Task: estimate the r2SCAN+rVV10 result for BaCd2P2 (space group P-3m1, no. 164).
Answer: hole eff. mass (ab plane) 0.34 m0 and hole eff. mass (c direction) 0.70 m0

Task: estimate the DFT (r2SCAN) result for the 121Sb Mössbauer spectrum of KSbF6 (space group Ia-3).
Answer: isomer shift (IS) at the Sb site relative to InSb 10.11 mm/s, electric quadrupole interaction parameter eQV_zz for antimony 0.38 mm/s, Vzz(Sb) -0.87 ×10²¹ V/m² and asymmetry parameter η of the Sb EFG tensor 0.00

Q: What does r2SCAN+rVV10 give for Cs3KBi2O5 (space group Cm, no. 8)?
A: The computed Eg^dir is 3.00 eV and the computed band gap including spin-orbit coupling is 2.91 eV.

Task: estimate the DFT (r2SCAN) result for Ca2Ir3O9 (space group Im-3, no. 204).
Answer: partial DOS of Ca 3d states at EF per eV and Ca atom 0.012, partial DOS of Ir 5d states at EF per eV and Ir atom 0.61 and partial DOS of O 2p states at EF per eV and O atom 0.14

Q: What does hybrid DFT (HSE06) give for the Cu 2p3/2 core level of delafossite CuInO2 (space group R-3m)?
A: The binding energy relative to the valence band maximum is 929.37 eV.

Q: What does r2SCAN+rVV10 give for a film of Bi(01-12) on Ba3V2O8(0001) (remark: this method failed a lab check: work of separation)?
A: The work of separation per unit area is 0.331 J/m².

Q: What does DFT (r2SCAN) give for CePtGa (space group Pnma, no. 62)?
A: The elastic constant C11 is 123 GPa, the elastic constant C12 is 69.0 GPa, the elastic constant C13 is 78.0 GPa, the elastic constant C22 is 161 GPa, the elastic constant C23 is 99.0 GPa and the elastic constant C33 is 146 GPa.

Task: estimate the r2SCAN+SOC result for chalcopyrite CuInSe2 (remark: The undoped crystal's own electrons and holes change the coefficient by 10 μV/K or more up to 10¹⁹ per cm³ at 300 K, up to 10²⁰ at 600 K and up to 10²⁰ at 900 K, and the second set's often at heavier doping and lower temperature too. Those values, of which some even have their sign reversed, hang on the gap, and on giving electrons and holes the same relaxation time. r2SCAN can close a real gap).
Answer: ni at 300 K 7e+17 per cm³, ni at 600 K 3.9e+18 per cm³ and ni at 900 K 1.1e+19 per cm³

Q: What does r2SCAN+rVV10 with HSE06 band edges give for a vacant nitrogen site in C6H5Cu2N5 (space group P21/c, no. 14) (Wyckoff 4e, x = 0.36, y = 0.67, z = 0.88) (remark: further charges may be stable)?
A: The E_ZPL (hole capture, initial charge -1) is 2.17 eV, the Franck–Condon shift for hole capture at charge -1 is 0.44 eV, the ⟨ħω⟩ (h⁺ capture, initial q = -1) is 113 meV, the classical barrier ΔEb for non-radiative hole capture in the -1 charge state is 1.68 eV, the Eem (radiative h⁺ capture, initial charge -1) is 1.73 eV and the PL FWHM (300 K, hole capture, initial charge -1) is 0.53 eV.

Task: estimate the DFT (r2SCAN) result for Ti3FeCo2 (space group P-3m1, no. 164).
Answer: bulk modulus B 152 GPa

Task: estimate the DFT (r2SCAN) result for Pt6Si5 (space group P21/m, no. 11).
Answer: phonon free energy Fph(50 K) 37 meV/atom, phonon free energy Fph(100 K) 33 meV/atom, phonon free energy Fph(200 K) 15 meV/atom, phonon free energy Fph(298 K) -14 meV/atom, phonon free energy Fph(600 K) -142 meV/atom and phonon free energy Fph(1000 K) -371 meV/atom

Q: What does DFT (r2SCAN) give for Ce2CrN3 (space group Immm)?
A: The density of states at the Fermi level is 0.38 per eV per atom.